Cs₂CoF₅ (#42) by r²SCAN → unit cell volume (Z = 4) 761.9 Å³
Mg2ZnTeO6 (Ibca) by r²SCAN → unit cell volume (Z = 8) 876.8 Å³
Rb₂NiCl₅ (#107) by MACE-MPA-0 (machine-learned potential) → unit cell volume 488.5 Å³, number of atoms in the cell 16
ZrS₂O₈ (#12) by rev-vdW-DF2 → unit cell volume 288.8 Å³, number of atoms in the cell 22
ScNi₂Ge (#225) by r²SCAN → unit cell volume 212.6 Å³, number of formula units Z 4
Ti₂FeNiSb₂ (#115) by r²SCAN → unit cell volume (Z = 1) 101.6 Å³
ScIr₂In (#225) by TM → unit cell volume (16 atoms) 262.1 Å³
Pb₃GeTe₄ (#123) by LAK → unit cell volume (8 atoms) 284.7 Å³